## CdMg$_{2}$I$_{6}$ [C2/m]
vdW-DF-C09 results
atomic volume: 34.0 Å^3/atom

## ScBi$_{3}$O$_{6}$ [R$\bar{3}$], vacant O site (Va$_\text{O}$), at (0.05, 0.2, 0.39), Wyckoff 18f, defect E$_{form}$ minimized over allowed chemical potentials
r²SCAN with HSE06 band edges results
remark: further charges may be stable
formation energy at the VBM for charge state +2: -2.47 eV
formation energy at the VBM for charge state +1: -0.28 eV
formation energy at the VBM for charge state 0: 1.69 eV

## Mg$_{3}$GeSe$_{4}$ (112) surface [P4/nmm]
r²SCAN+rVV10 results
E$_{surf}$: 0.47 J m⁻²

## AgPd$_{6}$Ti [P4/mmm]
DFT (r2SCAN) results
imaginary part of the interband dielectric function at 0.5 eV: 48
imaginary part of the interband dielectric function at 0.75 eV: 26
imaginary part of the interband dielectric function at 1 eV: 21
imaginary part of the interband dielectric function at 1.25 eV: 25
imaginary part of the interband dielectric function at 1.5 eV: 39
imaginary part of the interband dielectric function at 2 eV: 38